[DFT (r2SCAN)] Li₂CuPO₄ in Pmn2₁, element: O, hole: whole: energy of the first peak relative to the first inflection point = 2.3 eV